Simulation summary

According to r2SCAN with HSE06 band edges, interstitial S in CdZnS2 (space group Pna21) (in the growth that favours it most) has a ΔH$_{f}$ (E$_{F}$ = E$_{VBM}$ + E$_{g}$/2) of 1.78 eV.
According to DFT (r2SCAN), MgPd5Ag2 (space group I4/mmm) has a formation energy per atom of -0.27 eV atom⁻¹.